With r²SCAN+rVV10, we obtain for La₄GePS₂ (P2/m, no. 10) a ΔE_hull of 12 meV/atom, a cohesive energy of 5.80 eV atom⁻¹, a DOS at the Fermi level of 0.27 per eV per atom, a γ_bare of 5.04 mJ/(mol K²) and a theoretical density of 5.49 g/cm³.